Simulation summary

At the r2SCAN level, Al₉FeMg₃Si₅ (P6̄2m) shows a density of 2.89 g/cm³, an energy above competing phases of 32 meV/atom, a cohesive energy of 3.71 eV/atom and a states at Fermi level of 0.21 per eV per atom.
According to r2SCAN, MnFe3N (Pm-3m) has a density of 7.00 g/cm³, an energy above competing phases of 158 meV/atom, a cohesive energy of 4.48 eV/atom and a states at Fermi level of 0.59 per eV per atom.
At the r²SCAN+rVV10 level, NbPo₄Tl₃ (I4̄3m) shows a density of 8.67 g/cm³, an energy above competing phases of 62 meV/atom and a cohesive energy of 3.14 eV/atom.
At the r²SCAN+rVV10 level, I₂LaLi (P3m1) shows a density of 5.23 g/cm³ and a cohesive energy of 3.41 eV/atom.
At the r²SCAN+rVV10 level, I₄S₂Se₈ (P1) shows a density of 4.40 g/cm³, an energy above competing phases of 99 meV/atom and a cohesive energy of 2.30 eV/atom.
At the PBE level, Ta4AlGe (P4/mcc) shows a density of 13.29 g/cm³, a cohesive energy of 6.85 eV/atom and a states at Fermi level of 0.58 per eV per atom.
According to r²SCAN+rVV10, BaGa₂Se₆Sn (P1) has a density of 5.21 g/cm³, an energy above competing phases of 25 meV/atom and a cohesive energy of 3.80 eV/atom. Experimentally, BaGa2Se6Sn (trigonal, R3) has a density of 5.253 g/cm³ (153 K, X-ray density).
According to r²SCAN+rVV10, Br₂Cr₂SSe (Pmm2) has a density of 4.53 g/cm³, an energy above competing phases of 18 meV/atom and a cohesive energy of 3.70 eV/atom.
According to r2SCAN, TaCr3H8 (Pm-3m) has a density of 6.68 g/cm³, an energy above competing phases of 7 meV/atom, a cohesive energy of 3.13 eV/atom and a states at Fermi level of 0.23 per eV per atom.
According to r²SCAN+U, K6Ni5Mn6O23 (P1) has a density of 3.98 g/cm³.
At the r2SCAN level, Cl₄TlZn (P3̄) shows a density of 4.30 g/cm³, an energy above competing phases of 33 meV/atom and a cohesive energy of 2.60 eV/atom.
According to r²SCAN+U, Li₇Mo₈O₁₆ (Cm) has a density of 5.41 g/cm³ and an energy above competing phases of 37 meV/atom.
According to r2SCAN, BaO (barium monoxide) (P4/nmm) has a density of 6.21 g/cm³, an energy above competing phases of 110 meV/atom and a cohesive energy of 5.09 eV/atom. Experimentally, BaO (Fm-3m) has a cohesive energy of 983 kJ/mol (298.15 K, enthalpy of atomisation at 298 K). Experimentally, BaO (rock salt, Fm-3m) has a density of 5.992 g/cm³ (298 K, X-ray density).
At the r2SCAN level, Au₄K₂S₃ (P4̄2₁m) shows a density of 6.98 g/cm³ and a cohesive energy of 3.30 eV/atom.
According to r²SCAN+rVV10, CaCdCs₄Se₄ (I222) has a density of 4.26 g/cm³, an energy above competing phases of 34 meV/atom and a cohesive energy of 3.20 eV/atom.
At the r2SCAN level, BaH₂I₂S (Pnma) shows a density of 4.02 g/cm³, an energy above competing phases of -9 meV/atom and a cohesive energy of 3.17 eV/atom.
According to r²SCAN+rVV10, CaI₂Li₂Te (R3m) has a density of 3.80 g/cm³, an energy above competing phases of 32 meV/atom and a cohesive energy of 3.33 eV/atom.
At the PBEsol level, Ba₂O₆TeZn (Fm3̄m) shows a density of 7.002 g/cm³, a mean distance to the nearest neighbour of 2.149 Å, a lattice constant a of 8.116 Å and a mean distance from the Te site to its 6 nearest neighbours of 1.949 Å.
At the r2SCAN level, rock-salt palladium hydride shows a density of 10.28 g/cm³, an energy above competing phases of 51 meV/atom and a states at Fermi level of 0.23 per eV per atom.
At the r2SCAN level, SrPtSb-type AsBaPt shows a density of 8.65 g/cm³, an energy above competing phases of 21 meV/atom, a cohesive energy of 4.66 eV/atom and a states at Fermi level of 0.55 per eV per atom.
At the r2SCAN level, Cs₂F₆NaNb (Fm3̄m) shows a density of 4.70 g/cm³, an energy above competing phases of 17 meV/atom and a cohesive energy of 4.49 eV/atom.
According to r²SCAN+rVV10, BaNiO₆Te (P312) has a density of 5.47 g/cm³, an energy above competing phases of -40 meV/atom and a cohesive energy of 4.66 eV/atom.
At the r2SCAN level, Bi₂O₅Se (Aem2) shows a density of 7.88 g/cm³, an energy above competing phases of 33 meV/atom and a cohesive energy of 3.81 eV/atom.
According to r²SCAN+U, RbV3O6 (P21/m) has a density of 3.69 g/cm³.